With r2SCAN, we obtain for Li₂SiO₃ (lithium metasilicate) [#39] a calculated minimum direct band gap of 6.01 eV. With HSE06, we obtain for Li₅La₆O₆I₁₃ [#8] a calculated minimum direct band gap of 2.40 eV. With HSE06, we obtain for Ba₂ZnI₂Cl₄ [#42] a calculated minimum direct band gap of 3.89 eV. Calculations on AgScSeS [#160] with HSE06 yield a calculated minimum direct band gap of 2.76 eV, a density of 4.87 g cm⁻³ and an energy relative to competing phases of 5 meV per atom.